Computed values

1. V3Co intermetallic (space group Pm-3n): r2SCAN meta-GGA formation energy -0.2 eV atom⁻¹
2. BaZnP2O7 (space group P-1), aluminum-for-zinc substitution: r2SCAN with HSE06 band edges unpaired electron count at charge +1 0.00, unpaired electron count at charge 0 1, unpaired electron count at charge -1 0.00
3. K2UZrS6 (space group P21/c): r2SCAN+rVV10 formation energy -1.5 eV atom⁻¹
4. Sc2Mg3Cu2 (space group Cmmm): r2SCAN meta-GGA N(E_F) 0.63 per eV per atom
5. Fe2WCSn (space group P4/mmm), under biaxial strain of +2% in the (001) plane: HISS magnetization M 0.8 μB/atom
6. LaRhPtIn intermetallic (space group P-3m1): r2SCAN meta-GGA ε_1 at 633 nm -1.4, imaginary part of the dielectric constant at a wavelength of 633 nm 16
7. amorphous Ge36Si27Te37: r2SCAN with HSE06's shift (remark: a learned potential made the glass) index of refraction (n) for 1550 nm light 4.222
8. Hf2ReS3Se3 (space group Cm): OFR2 average DOS within approximately ±0.2 eV of the Fermi level 0.200 states/eV per atom
9. amorphous La18.18Hf18.18O63.64 (at.%), carbon-for-oxygen substitution: HSE06 hybrid DFT (remark: this method missed its lab check; a learned potential made the glass) standard deviation of the vertical -2 → -1 trap level above the valence band edge, taken over sites 0.37 eV
10. F-43m GaP(110) on P-4m2 AlInP2(100) [zincblende (110)], fit 3: r2SCAN+rVV10 work of separation W_sep 1.25 J/m^2, shortest cross-interface distance d_min 2.23 Å, dipole at the interface 0.09 eV
11. WMo2CrC4 (tungsten molybdenum chromium carbide) (space group Pmm2), Pmm2-ordered, unlike-pair fraction 67%: GGA-PBEsol cell volume per atom 10 Å³/atom
12. Ba5Pb3Cl (space group C2/m): r2SCAN meta-GGA N(E_F) 0.11 per eV per atom
13. Cs2Rb3KAt6 (space group Cm): r2SCAN meta-GGA formation energy -1.8 eV atom⁻¹
14. Sr3Ca4Au4 intermetallic (space group Immm): r2SCAN meta-GGA formation energy -0.6 eV atom⁻¹
15. Y9Mg4Co (space group P63/mmc): r2SCAN meta-GGA compression modulus 45 GPa
16. MgGaAlS4 (magnesium gallium aluminum sulfide) (space group Imma): r2SCAN meta-GGA distance to the convex hull 42 meV/atom, cohesive energy E_c 4.05 eV atom⁻¹, mass density 3.15 g cm⁻³